Simulation summary

According to r²SCAN, Pt2Ru3Sc6 [Immm] has a unit-cell volume (Z = 2) of 394.8 Å³.